First-principles data

compound & space group & functional & result \\
\hline
KRbH$_2$I$_4$ & I422 & MACE-MPA-0 (machine-learned potential) & cell volume V 608.4 Å³; number of formula units Z 2 \\
strontium manganese silicide (SrMnSi) & P4/nmm & DFT (r2SCAN) & unit cell volume 148.1 Å³; number of formula units Z 2; volume per atom 24.68 Å³ \\
ZrPt$_8$ intermetallic & I4/mmm & GFN1-xTB (tight binding) & unit cell volume (Z = 2) 324.2 Å³ \\
magnesium lead fluoride (MgPbF$_6$) & Fm$\bar{3}$m & DFT (PBEsol) & unit-cell volume (Z = 4) 531.0 Å³; volume per atom 16.59 Å³ \\
potassium iron oxide (KFeO$_2$) & R3 & hybrid DFT (HSE06) & cell volume (hexagonal axes) 666.4 Å³; number of atoms in the cell 36 \\
MnCo$_2$Pd$_5$ intermetallic & Cmmm & SevenNet-0 (machine-learned potential) & unit cell volume (16 atoms) 228.5 Å³ \\
lonsdaleite Ge & - & Tersoff (force field) & volume of the conventional unit cell (4 atoms) 90.51 Å³ \\
HfSbSiSe$_6$ & C2/m & HSE06+D3 & volume of the unit cell 906.5 Å³; number of atoms in the cell 36; volume per atom 25.18 Å³ \\
CrGa4 & Im-3m & hybrid DFT (HSE06) & cell volume V (Z = 2) 175.5 Å³; volume per atom 17.55 Å³ \\
Fe$_2$Pt$_3$Pd$_3$ intermetallic & P$\bar{4}$m2 & EAM (force field) & conventional cell volume (8 atoms) 110.8 Å³ \\
SeO$_2$Br$_2$ & P4/mmm & DFT (r2SCAN) & volume of the conventional unit cell 106.3 Å³; number of formula units Z 1 \\
HfTeS & C2/m & DFT (PBEsol) & unit-cell volume 311.4 Å³; number of atoms in the cell 12; volume per atom 25.95 Å³ \\
Ta$_5$Co intermetallic & Cmmm & EAM (force field) & unit cell volume 202.5 Å³; number of formula units Z 2 \\
InGaTe2 & P63mc & r2SCAN+D3(BJ)-ATM & cell volume V 267.2 Å³; number of atoms in the cell 8 \\
MgAl2Se4 & I-4 & r2SCAN+rVV10 & conventional cell volume 351.7 Å³; number of formula units Z 2 \\
TiW$_2$Al$_2$ intermetallic & P4/mbm & DFT (LDA) & unit-cell volume (Z = 2) 149.2 Å³ \\
In$_4$BAs$_4$Sb & R3m & DFT (PBEsol) & unit cell volume (hexagonal axes, 30 atoms) 784.1 Å³ \\
calcium osmium silicide (CaOsSi) & P4/nmm & DFT (r2SCAN) & cell volume V (6 atoms) 121.4 Å³ \\
tantalum arsenide (TaAs) & I4$_1$md & DFT (r2SCAN) & unit cell volume (Z = 4) 138.6 Å³; volume per atom 17.33 Å³ \\
UN$_2$O$_4$Br$_4$ & P$\bar{1}$ & rVV10 & volume of the unit cell (Z = 1) 242.6 Å³; volume per atom 22.06 Å³ \\
zinc-blende GaAs & F-43m & DFT (PBE) & volume of the conventional unit cell (8 atoms) 193.8 Å³ \\
cubic SrZrO3 & Pm-3m & DFT (r2SCAN) & unit cell volume (Z = 1) 71.50 Å³ \\
Zn$_3$Au$_4$Sn intermetallic & Im$\bar{3}$m & DFT (PBEsol) & unit cell volume 267.2 Å³; number of formula units Z 2; volume per atom 16.70 Å³ \\
NbV$_2$Cr intermetallic & C2/m & PET-OMat-S (machine-learned potential) & unit cell volume (Z = 2) 114.0 Å³ \\